DFT results

Q: What does r²SCAN+rVV10 give for C16H24Cl2N2O4 (P-1)?
A: The carbon 2p occupation number per atom is 2.7, the carbon 2p band centre (filled states only, valence band top at zero) is -5.60 eV, the hydrogen 1s occupation number per atom is 0.6, the hydrogen 1s band centre (filled states only, valence band top at zero) is -5.91 eV, the oxygen 2p occupation number per atom is 4.6 and the oxygen 2p band centre (filled states only, valence band top at zero) is -3.69 eV.

Q: What does r²SCAN+U give for Ca4Mn2Al2O11 (Fmmm)?
A: The net spin moment is 0.00 Bohr magnetons per atom.

Task: estimate the r2SCAN result for Sr6PdPt (R-3).
Answer: ε″ (interband, 3 eV) 3.1 and ε″ (interband, 5 eV) 2.0

Q: What does r²SCAN+U give for Co$_2$Fe$_3$W(PO$_4$)$_6$ (R3, rhombohedral)?
A: The modulus of elasticity in shear is 55.6 GPa, the Young's modulus is 148 GPa, the Poisson ratio (ν) is 0.33, the density is 3.93 g/cm³, the bulk modulus is 142 GPa and the universal elastic anisotropy (A$_U$) is 0.21.

Q: What does r²SCAN+rVV10 shifted to the HSE06 gap give for Cs2KBP2 (C2/m)?
A: The n(0) is 2.13, the ion-clamped dielectric constant is 4.54, the 589 nm refractive index is 2.36, the birefringence Δn at long wavelengths is 0.278, the birefringence at a wavelength of 589 nm is 0.456 and the direct-transition absorption onset at α = 1 × 10⁴ cm⁻¹ is 2.73 eV.

Task: estimate the r2SCAN result for Fe$_5$Co$_{24}$ (I-43m, cubic).
Answer: J$_s$ 2.11 T and spin polarisation at the Fermi level -73 %

Q: What does r2SCAN give for a (001)-oriented AgCrHfS$_4$ surface (Imma, orthorhombic) (2 S termination above 2 Hf, from the bulk band edges)?
A: The conduction band minimum below the vacuum level is 4.79 eV.

Q: What does r2SCAN give for Fe$_6$CoIrPt (P-3m1, trigonal)?
A: The net spin moment is 2.36 Bohr magnetons per atom.